rhombohedral Hg5SSeTe3 in R3m ((0001) plane strained biaxially by +0.8%) was studied in DFT-r2SCAN, where its unit-cell edge length a equals 4.548 Å, its lattice parameter c equals 54.86 Å, its density ρ equals 7.587 g/cm³, its average nearest-neighbour interatomic distance equals 2.721 Å, its shortest Te–neighbor distance in the first coordination shell equals 2.814 Å and its maximum distance from Te to its first-shell neighbors equals 2.845 Å. RhPtGa<sub>4</sub> in P4/mmm was studied in DFT-PBEsol, where its unit-cell edge length a equals 4.136 Å and its lattice parameter c equals 5.929 Å.